First-principles data

crystal & space group & functional & volume of the unit cell (32 atoms) [Å³] \\
\hline
Sc2HfO5 & Cmc21 & r²SCAN & 427.8 \\